Within r2SCAN+U, aeschynite-type YCrWO<sub>6</sub> (remark: without LO-TO splitting) is found to have a maximum zone-center phonon frequency (no LO-TO splitting) of 887 cm⁻¹.
Within HSE06+D3, calomel (mercurous chloride) is found to have a CBM effective mass of 0.62 m0.
the (110) CoGa<sub>2</sub>F<sub>9</sub> surface (C2/m, #12) (top layer a half layer of F, then GaF, from the bulk band edges) was studied in r2SCAN+U, where its surface electron affinity χ equals 8.61 eV.
Cu<sub>4</sub>Ge<sub>2</sub>Se<sub>3</sub>S<sub>3</sub> (Pmm2, #25) (1/1 SL) was studied in TM, where its electronic density of states near the Fermi level (within about 0.4 eV) equals 0.168 states/eV per atom.
Within r2SCAN+rVV10, Y<sub>4</sub>SbPTe<sub>2</sub> (P2/m, #10) is found to have a density of states at the Fermi energy of 0.40 per eV per atom.
Within HSE06, InGa<sub>3</sub>P<sub>2</sub>Sb<sub>2</sub> (Cmm2, #35) is found to have a calculated min. direct gap of 0.532 eV.
Within r2SCAN, Ta<sub>5</sub>W<sub>4</sub>Cu (P4/mmm, #123) is found to have a σ<sub>abs</sub>/V for a small spherical nanoparticle in water at λ = 400–700 nm of 13 μm²/μm³ and a σ<sub>abs</sub>/V for a small spherical nanoparticle in water at λ = 700–1350 nm of 4.6 μm²/μm³.
Within r2SCAN, BaAu<sub>4</sub>In<sub>6</sub> (P-6m2, #187) is found to have a density of states at the Fermi energy of 0.34 per eV per atom.
Within r2SCAN+rVV10, BaCoRuP<sub>2</sub> (I-4m2, #119) is found to have a calculated bandgap energy of 0.00 eV.
CrB-type vanadium monoboride (-1.6% axial strain in the [010] direction) was studied in HISS, where its electronic density of states near the Fermi level (within about 0.2 eV) equals 0.186 states/eV per atom, its Fermi velocity averaged over the Fermi surface equals 4.871 10⁵ m/s, its E<sub>strained</sub> − E<sub>unstrained</sub> equals 5.299 meV/atom and its axial stress under uniaxial loading (tensile positive) equals -12.44 GPa.
Electrons in SmAlGe (I41md) was studied in r2SCAN + SOC (remark: The undoped crystal's own electrons and holes change the coefficient by 10 μV/K or more up to 10²⁰ per cm³ at 300 K, up to 10²⁰ at 600 K and up to 10²¹ at 900 K, and the second set's often at heavier doping and lower temperature too. Those values, of which some even have their sign reversed, hang on the overlap, and on giving electrons and holes the same relaxation time. r2SCAN can close a real gap. In the DFT code and without spin-orbit coupling, HSE06 gives these bands no gap), where its 900 K Seebeck coefficient when doped to 1e+18 carriers per cubic centimeter equals 3 μV/K, its 900 K Seebeck coefficient when doped to 1e+19 carriers per cubic centimeter equals 0 μV/K, its 900 K Seebeck coefficient when doped to 1e+20 carriers per cubic centimeter equals -25 μV/K and its 900 K Seebeck coefficient when doped to 1e+21 carriers per cubic centimeter equals -105 μV/K.
orthorhombic MgB<sub>12</sub>C<sub>2</sub> (temp. 600 K) was studied in r2SCAN, where its 3rd-order/2nd-order force ratio in percent for thermal displacements with classical statistics equals 16, its Γ<sub>4ph</sub> as a percentage of Γ<sub>total</sub> for heat-carrying phonons equals 10 and its wave-like tunneling share of κ<sub>L</sub> in percent equals 7.
Within HSE06, praseodymium oxybromide (P4/nmm, #129) (remark: 4f levels left out) is found to have a calculated minimum vertical gap between the valence and conduction bands of 5.70 eV.
Within r2SCAN+U, SrNi2Fe(PO4)3 (Imma) is found to have an energy separation to the next valence band of the same spin of 0.00 eV.
defect chalcopyrite HgGa2S4 (I-4) was studied in LDA, where its E<sub>f</sub> equals -0.59 eV/atom.
The N 1s photoelectron line of Zn<sub>2</sub>PN<sub>3</sub> (Cmc2<sub>1</sub>, #36) (reference: TiN, in space group 225) was studied in r2SCAN, where its binding energy relative to the valence band maximum equals 396.41 eV, its core-level binding energy shift equals -0.76 eV, its initial-state term of the binding energy shift ΔE<sub>B</sub> equals -2.00 eV and its BE shift due to core-hole screening equals 1.24 eV.